formula & space group & case & method & 50% thermal conductivity accumulation frequency [cm^-1] & 90% thermal conductivity accumulation frequency [cm^-1] \\
\hline
LaOSbZn & P4/nmm, tetragonal & at a temperature of 600 K & r2SCAN & 52 & 316 \\
F6Mn3S2Si & C2, monoclinic & at a temperature of 300 K & r²SCAN+U & 62 & 281 \\
CeH7Mg2 & P4_12_12, tetragonal & at a temperature of 300 K & r2SCAN & 61 & 176 \\
NiO8P2V & P2_1/m, monoclinic & at a temperature of 300 K & r²SCAN+U & 73 & 154 \\